{"formula": "ZrTiNbPd", "sg": "Cmm2, No. 35", "xc": "DFT (PBEsol)", "unit cell volume (8 atoms) [Å³]": 138.8, "volume per atom [Å³]": 17.35}
{"formula": "GaAl4N2Sb3", "sg": "I-4m2", "xc": "SG4", "unit cell volume [Å³]": 384.5, "number of formula units Z": 2}
{"formula": "Be2Cd2ZnTe5", "sg": "R3m", "xc": "r2SCAN meta-GGA", "unit cell volume (hexagonal axes) [Å³]": 861.0, "number of atoms in the cell": 30}
{"formula": "Fr2AgBiBr3Cl3", "sg": "Fmm2, No. 42", "xc": "r²SCAN+D3(BJ)-ATM", "unit cell volume [Å³]": 1355, "number of formula units Z": 4}
{"formula": "rock-salt ScP", "xc": "MS-B86bl", "unit cell volume (8 atoms) [Å³]": 153.0, "volume per atom [Å³]": 19.12}
{"formula": "eta-W4Co2C", "xc": "r2SCAN meta-GGA", "unit cell volume [Å³]": 1425, "number of atoms in the cell": 112}
{"formula": "Mo3VS8", "sg": "P63/mmc, No. 194", "xc": "r²SCAN+rVV10", "unit cell volume [Å³]": 425.8, "number of formula units Z": 2}
{"formula": "Ba12Sr6Mg", "sg": "R-3, No. 148", "xc": "r2SCAN meta-GGA", "unit cell volume (hexagonal axes, Z = 3) [Å³]": 3569}